Calculated properties

- Sn2Rh2Sr [No. 129]: r2SCAN meta-GGA minimum rhodium–tin bond distance d_min 2.64 Å, minimum strontium–tin bond distance d_min 3.46 Å
- RuZnCl6 [No. 12]: r2SCAN+rVV10 minimum ruthenium–chlorine bond distance d_min 2.27 Å, minimum zinc–chlorine bond distance d_min 2.36 Å